Within PBE, SiGe in P2/c is found to have a unit cell volume of 69.14 Å³, a number of formula units Z of 2 and a volume per atom of 17.29 Å³.

Within r2SCAN+U, CuNi<sub>4</sub>O<sub>5</sub> in C2/m is found to have a unit cell volume (20 atoms) of 184.4 Å³.

Within HSE06, AcHO<sub>2</sub> in P2<sub>1</sub>/m is found to have a unit cell volume of 119.4 Å³ and a number of formula units Z of 2.

Pt2CuAl in P4mm was studied in EAM (force field), where its unit cell volume equals 57.05 Å³, its number of formula units Z equals 1 and its volume per atom equals 14.26 Å³.

Within SevenNet-0 (machine-learned potential), K3NaNb4O12 in Im-3m is found to have a unit cell volume of 529.7 Å³, a number of formula units Z of 2 and a volume per atom of 13.24 Å³.

Within optB86b-vdW, RbPSe6 in Pca21 is found to have a unit cell volume (32 atoms) of 906.2 Å³.

LaTe<sub>3</sub> in Cmcm was studied in r²SCAN, where its unit cell volume (16 atoms) equals 533.1 Å³ and its volume per atom equals 33.32 Å³.

ordered AcSb<sub>0.5</sub>As<sub>0.5</sub> in P6<sub>3</sub>/mmc was studied in r2SCAN+rVV10, where its unit cell volume equals 290.4 Å³ and its number of atoms in the cell equals 8.

Y<sub>2</sub>Sn in P4/nmm was studied in rMS-RPBEl, where its unit cell volume equals 176.3 Å³ and its number of atoms in the cell equals 6.

CaS2 in C2/c was studied in PBEsol, where its unit cell volume equals 256.4 Å³ and its number of formula units Z equals 4.

Within r2SCAN+rVV10, KBa<sub>7</sub>Sb<sub>3</sub>Te<sub>3</sub> in R3 is found to have a unit cell volume (hexagonal axes) of 1702 Å³ and a number of atoms in the cell of 42.

ordered Cu<sub>2</sub>Zn<sub>0.5</sub>Cd<sub>0.5</sub>PbTe<sub>4</sub> in Amm2 was studied in PBEsol, where its unit cell volume equals 947.0 Å³ and its number of atoms in the cell equals 32.

ZnNi2O4 in I41/a was studied in PBEsol, where its unit cell volume (28 atoms) equals 271.6 Å³.

BPS<sub>4</sub> in I222 was studied in PET-OMat-S+D3(BJ) (machine-learned potential), where its unit cell volume equals 255.7 Å³ and its number of atoms in the cell equals 12.

Within r²SCAN, RhCu<sub>2</sub>Al<sub>2</sub> in Cm is found to have a unit cell volume of 129.9 Å³ and a number of atoms in the cell of 10.

cubic BaSnO3 in Pm-3m was studied in PET-OMat-S (machine-learned potential), where its unit cell volume equals 73.51 Å³ and its number of formula units Z equals 1.